Computed values

CuPaSn₂S₅ (Cmc2₁, #36) by r²SCAN+rVV10 -> calculated band gap 0.6 eV
NiSbAsO₄ (Pmc2₁, #26) by r²SCAN+U -> calculated band gap 2.8 eV